Computed values

At the r²SCAN level, AlInMgO4 (P4122, No. 91) shows an isochoric molar heat capacity at 50 K of 10.5 J/(mol K), an isochoric molar heat capacity at 100 K of 37.8 J/(mol K), an isochoric molar heat capacity at 200 K of 92.4 J/(mol K), an isochoric molar heat capacity at 298 K of 125.3 J/(mol K), an isochoric molar heat capacity at 600 K of 159.6 J/(mol K) and an isochoric molar heat capacity at 1000 K of 168.7 J/(mol K).

At the r²SCAN level, NiZrHfSi2 (C2/m, No. 12) shows an energy above hull (E_hull) of 13 meV atom⁻¹, a cohesive energy per atom of 6.13 eV atom⁻¹, a total density of states (TDOS) at EF of 0.60 per eV per atom, a band value of the electronic specific heat coefficient of 7.05 mJ/(mol K²), a crystallographic density Dx of 8.13 g/cm³ and a formation enthalpy with spin-orbit coupling of -0.926 eV atom⁻¹.

According to r²SCAN, CuSO4 (copper(II) sulfate) (C2/c, No. 15) has a S_vib(50 K) of 10.2 J/(mol K), a S_vib(100 K) of 30.6 J/(mol K), a S_vib(200 K) of 70.8 J/(mol K), a S_vib(298 K) of 105.0 J/(mol K), a S_vib(600 K) of 184.8 J/(mol K) and a S_vib(1000 K) of 253.8 J/(mol K). Experiment gives CuSO4 (Pnma) a standard entropy of 109 J/(mol K).

At the r²SCAN level, SnMg2Y3 (P-3m1, No. 164) shows an energy above hull (E_hull) of 64 meV atom⁻¹, a cohesive energy per atom of 3.56 eV atom⁻¹, a total density of states (TDOS) at EF of 0.56 per eV per atom, a band value of the electronic specific heat coefficient of 7.98 mJ/(mol K²), a crystallographic density Dx of 4.49 g/cm³ and a formation enthalpy with spin-orbit coupling of -0.382 eV atom⁻¹.